Computed values

At the PET-MAD corrected by r2SCAN, by thermodynamic integration level, hexagonal hafnium copper antimonide Hf$_{5}$CuSb$_{3}$ (#193) shows a latent heat of melting from a potential corrected by density functional theory of 217.8 kJ/mol, a volume change on fusion from a machine-learning potential with DFT corrections of 9.8 % and a melting temperature of 1677 K. At the PET-MAD corrected by r2SCAN, by thermodynamic integration level, Zr5ZnSb3 (P63/mcm) shows a latent heat of melting from a potential corrected by density functional theory of 329.4 kJ/mol, a volume change on fusion from a machine-learning potential with DFT corrections of 11.2 % and a melting temperature of 2030 K.